r²SCAN+rVV10 gives C<sub>10</sub>H<sub>4</sub>N<sub>2</sub>S<sub>6</sub> [P-1] a sulfur 3p occupation number per atom of 3.7 and a DOS-weighted average of E − E<sub>VBM</sub> over occupied S 3p states of -4.89 eV.